## HfRuIrSi2 (I-4m2)
HISS results
unit cell volume: 150.7 Å³
number of formula units Z: 2

## ordered Cd0.5Hg0.5I2 (P-4m2)
DFT-LDA results
unit cell volume: 230.2 Å³
number of atoms in the cell: 6

## ordered Sc0.8In0.2N (R-3m)
DFT (PBEsol) results
volume of the unit cell (hexagonal axes): 342.4 Å³
number of atoms in the cell: 30

## In5N2P2Sb (R3m)
r2SCAN meta-GGA results
unit cell volume (hexagonal axes, Z = 3): 688.5 Å³

## CsLiNb2Se6 (R32)
MACE-MPA-0 (machine-learned potential) results
volume of the unit cell (hexagonal axes, 30 atoms): 778.4 Å³

## PdSi (P4/nmm)
DFT-LDA results
unit cell volume (Z = 2): 54.80 Å³

## YScPdZn (Amm2)
PET-OMat-S (machine-learned potential) results
volume of the conventional unit cell (Z = 2): 169.4 Å³
volume per atom: 21.17 Å³

## ScAlO3 (R3c)
SevenNet-0 (machine-learned potential) results
cell volume V (hexagonal axes): 301.8 Å³
number of formula units Z: 6

## ordered Zr0.75Ti0.25Se2 (Cmmm)
DFT (PBEsol) results
cell volume V (24 atoms): 596.6 Å³

## SrMgO4 (C2)
AM05 results
unit cell volume: 147.1 Å³
number of formula units Z: 2
volume per atom: 12.26 Å³

## Ba2TlVO6 (Fm-3m)
DFT (PBEsol) results
unit cell volume: 551.1 Å³
number of atoms in the cell: 40

## Cu4Ru2NiAl9 (P4mm)
HSE12s results
conventional cell volume: 213.2 Å³
number of formula units Z: 1

## TiVGe (I4/mmm)
DFT (PBEsol) results
unit-cell volume (12 atoms): 175.7 Å³

## Hf2Zr2Os2PdPtSb4 (Pmm2)
r2SCAN meta-GGA results
unit cell volume: 254.6 Å³
number of formula units Z: 1
volume per atom: 21.22 Å³

## Cu3AgBi2O6 (P21/c)
DFT (PBEsol) results
volume of the conventional unit cell: 325.8 Å³
number of formula units Z: 2
volume per atom: 13.57 Å³

## Ti4AlB5 (Cmcm)
DFT-LDA results
volume of the conventional unit cell (Z = 4): 395.2 Å³
volume per atom: 9.880 Å³

## NiZnGe (Pmmm)
SevenNet-0 (machine-learned potential) results
volume of the conventional unit cell (3 atoms): 45.54 Å³

## CsSmCdSe3 (Cmcm)
optB86b-vdW results
unit-cell volume: 761.0 Å³
number of formula units Z: 4

## Lu2RuIr (Fm-3m)
r2SCAN meta-GGA results
unit cell volume (Z = 4): 292.8 Å³
volume per atom: 18.30 Å³

## Cu2HgSnSe2Te2 (P1)
DFT (PBEsol) results
unit cell volume (Z = 1): 214.5 Å³

## BaCrO4 (P21/m)
DFT (PBE) results
unit cell volume (12 atoms): 193.0 Å³
volume per atom: 16.08 Å³

## AuBi (P3m1)
PET-OMAD-S (machine-learned potential) results
unit cell volume (Z = 6): 313.6 Å³
volume per atom: 26.14 Å³

## SrPtGe (P213)
r2SCAN meta-GGA results
unit cell volume (12 atoms): 291.0 Å³

## CoNi5 (P2/m)
DFT (PBEsol) results
unit cell volume (6 atoms): 62.40 Å³
volume per atom: 10.40 Å³